Calculated properties

KZn3Sb2As in P4/nmm by r2SCAN+rVV10 -> unit-cell volume (Z = 2) 341.3 Å³